r2SCAN run on LaMg3Al2 [Immm, orthorhombic] finished: number of electrons in occupied 5d states per La atom = 2.6, normalized first moment of the occupied La 5d projected density of states about EF = -1.91 eV, number of electrons in occupied 4f states per La atom = 0.1, normalized first moment of the occupied La 4f projected density of states about EF = -1.26 eV, number of electrons in occupied 3p states per Al atom = 3.1, normalized first moment of the occupied Al 3p projected density of states about EF = -1.97 eV
r²SCAN+rVV10 shifted to the HSE06 gap run on bischofite (MgCl2·6H2O) finished: n (E ∥ b, λ = 589 nm) = 1.53, 589 nm refractive index for polarization 14° off the c-axis = 1.55, n (λ = 589 nm, E at 17° to a) = 1.56 [experiment: refractive index 1.495 (bischofite, at 589 nm)]
r²SCAN+rVV10 run on BaDyCuTe3 [Cmcm, orthorhombic], calculated at 300 K finished: median speed of heat-carrying phonons along the lowest-κ direction = 1.4 km/s, τ_median of heat carriers along the axis of smallest κ = 25 ps
r²SCAN+rVV10 run on PbS (110) [Fm-3m] with a CsPbBr3 (110) [Pm-3m] overlayer, lattice match 2 finished: separation work = 0.403 J m⁻², shortest interatomic distance across the interface = 2.88 Å, interfacial dipole = 0.596 eV
r²SCAN with spin–orbit coupling run on LaScO2S [P4mm, tetragonal], p-type carriers finished: thermopower at 600 K for a doping level of 1e+18 cm⁻³ = 653 uV/K, thermopower at 600 K for a doping level of 1e+19 cm⁻³ = 456 uV/K, thermopower at 600 K for a doping level of 1e+20 cm⁻³ = 269 uV/K, thermopower at 600 K for a doping level of 1e+21 cm⁻³ = 123 uV/K
r2SCAN run on Cs3(B12H12)At [R-3m] finished: me* (∥ ab) = 0.37 m₀, electron effective mass me* along the c direction = 0.48 m₀
PET-OMAD-S (machine-learned potential) run on ordered NaMg0.5Zn0.5Sb [P-4m2, tetragonal] finished: volume per atom = 26 Å3/atom
r2SCAN run on Ba2SnSbO6 [Fm-3m, cubic] finished: unscreened Drude plasma energy = 3.66 eV, ħω of the lowest plasmon = 1.88 eV, interband transition threshold = 0.63 eV, width of the transparency window above the plasmon = 2.94 eV, percentage of solar radiation absorbed by an opaque slab = 59 %, daylight transmittance of a 10 nm film = 95 %
r2SCAN run on A15 V3Pd [Pm-3n, cubic] finished: partial DOS of V 3d states at EF per eV and V atom = 0.95, partial DOS of Pd 4d states at EF per eV and Pd atom = 0.30
PBEsol run on In3Ga3P5As [P3m1, trigonal] (remark: doubtful: the gap is so narrow that the bands may be inverted) finished: conduction-band effective mass = 0.07 m₀
HSE06 run on Tl3Mn2Cl2F5 [I4/mmm, tetragonal] finished: calculated band-gap energy = 4.0 eV
r2SCAN run on MoSi2 on a ZnS (110) substrate finished: interface energy per unit area = 1.88 J m⁻²
r2SCAN run on VNiPd6 [P4/mmm, tetragonal] finished: formation energy per atom = -0.1 eV per atom
r²SCAN+rVV10 with HSE06 band edges run on SrO (100) [Fm-3m]/LiCl (100) [Fm-3m] interface, lattice match 2 finished: valence-band offset (SrO minus LiCl) = 2.68 eV, conduction-band offset (SrO minus LiCl) = -0.436 eV
r²SCAN+rVV10 run on BaAgBr3 [C2/m] finished: volume per atom = 33 Å3/atom
PBEsol run on ordered Sr0.5Ca0.5O [I41/amd, tetragonal] finished: formation energy per atom = -2.9 eV per atom
r2SCAN run on BaRhGa3 [Imma] finished: partial DOS of Ba 5d states at EF per eV and Ba atom = 0.23, partial DOS of Rh 4d states at EF per eV and Rh atom = 0.40, partial DOS of Ga 4s states at EF per eV and Ga atom = 0.031, partial DOS of Ga 4p states at EF per eV and Ga atom = 0.28
r2SCAN run on KZn4As2P [P4/mmm, tetragonal] finished: calculated direct band gap = 0.23 eV
PET-OMat-S (machine-learned potential) run on Ta4Ni [I4/m, tetragonal] finished: elastic stiffness c44 = 47.51 GPa, VRH Poisson's ratio = 0.398, polycrystalline longitudinal elastic wave velocity vl = 4.045 km/s, polycrystalline transverse sound velocity = 1.665 km/s, Debye temperature (elastic) = 218.6 K
r2SCAN run on MoCrMnGa [F-43m, cubic] finished: molybdenum site moment = -1.11 μB, chromium site moment = 2.85 μB, manganese site moment = 3.47 μB, gallium site moment = -0.06 μB
r2SCAN run on TaAlB4 [P6/mmm] finished: dNN(B–B) = 1.73 Å, Al–B nearest-neighbor distance = 2.38 Å, Ta–B nearest-neighbor distance = 2.48 Å
PBEsol run on PrZn2N2 [P-3m1] finished: shear modulus = 80 GPa, Young's modulus = 203 GPa
r2SCAN run on GeO2 [Pbcn, orthorhombic] finished: mean Bader basin volume V_Bader of Ge = 6.0 Å^3, mean Bader basin volume V_Bader of O = 10.9 Å^3
r²SCAN+rVV10 run on BaTiO3 (100) [P4mm] with a Sr2Ru3O10 (10-1) [C2/m] overlayer finished: shortest interatomic distance across the interface = 1.82 Å, interfacial dipole = -0.651 eV